Computed values

Compound; Space group; Method; Result
cubic AlSb(110) on a cubic CsF(100) substrate; -; r2SCAN+rVV10 with HSE06 band edges; "band offset VBM(AlSb) − VBM(CsF) 1.84 eV; band offset CBM(AlSb) − CBM(CsF) -3.95 eV"
TlBi(SO4)2; R-3; r2SCAN meta-GGA; "occupation n_6s per Tl atom 2.0; normalized first moment of the occupied Tl 6s projected density of states about the VBM -1.94 eV; occupation n_6p per Tl atom 0.4; normalized first moment of the occupied Tl 6p projected density of states about the VBM -3.49 eV; occupation n_6s per Bi atom 1.9; normalized first moment of the occupied Bi 6s projected density of states about the VBM -8.22 eV"
Hf4AlN2; Cmcm; r2SCAN meta-GGA; "shear modulus of elasticity 106 GPa; elastic modulus (E) 267 GPa; Poisson ratio 0.26; ρ 12.1 g/cm^3; K 185 GPa; universal anisotropy index A^U 0.47"
AgCuSe (silver copper selenide); C2/m; r2SCAN meta-GGA; "electric field gradient Vzz at Se -8.21 ×10²¹ V/m²; Se quadrupolar asymmetry parameter ηQ 0.20"